crystal  space group  system  functional  result
(1 1 0)-oriented Ta2Ru3IrAl2 surface  P4mm  film thickness 4.3 Å  HISS  work function 4.77 eV
Sc3Cu4Ge2Si2  Immm  -  DFT-r2SCAN  electron phonon coupling lambda 0.13; three lowest branches share of lambda 15 %; superconducting temperature 0.00 K; superconducting temperature anisotropic 0.00 K; Sommerfeld coefficient with phonon enhancement 4.9 mJ/(K² mol of formula units); states of both spins at Fermi level 0.17 per eV per atom
Sr2IrIn6  P-3m1  -  DFT-r2SCAN  quadrupole coupling size (In) 235 MHz; highest NQR line (In) 39.1 MHz
lead antimonate  Imma  -  DFT-HSE06  lowest optical phonon at the zone centre (negative if imaginary) -45.53 cm⁻¹
Mg2B  P-3m1  -  DFT-r2SCAN  elastic constant C33 107.8 GPa; elastic constant C44 22.79 GPa; Poisson's ratio (Hill average) 0.232; longitudinal speed of sound in a polycrystal 7.819 km/s; transverse speed of sound in a polycrystal 4.622 km/s; elastic Debye temperature 607.1 K
Na2AsTe2  P2_12_12_1  -  r²SCAN+rVV10  electrons per atom (filled shells, Te 5p) 4.7; band centre from the valence band top (filled shells, Te 5p) -1.58 eV
C12H28BrN  I-4  -  r²SCAN+rVV10  electrons per atom (filled shells, Br 4p) 5.7; band centre from the valence band top (filled shells, Br 4p) -0.08 eV
AlInAs2(100) (P-4m2) [zincblende (110)]/ThSe2(100) (Pnma)  -  -  r²SCAN+rVV10  work of separation 0.50 J/m²; shortest distance across 2.41 Å; interface dipole -0.96 eV
YAgO2  P2/m  -  DFT-PBEsol  lowest optical phonon at the zone centre (negative if imaginary) -105.8 cm⁻¹; mean electronic relative permittivity 5.308; long-wavelength refractive index (mean over directions) 2.304
monoclinic hafnium oxide  P2_1/c  N_O–Li_i center  DFT-HSE06  net spin moment (charge +3) 1 μB; net spin moment (charge +2) 0 μB; net spin moment (charge 0) 0 μB
Ca3InN3  P6_3/m  neutral v_N, μ_N at the N-rich limit  DFT-r2SCAN  formation energy 0.83 eV
Ti2GaO  P6_3/mmc  -  DFT-HSE06  density of states within about 0.4 eV of the Fermi level 0.498 states/eV per atom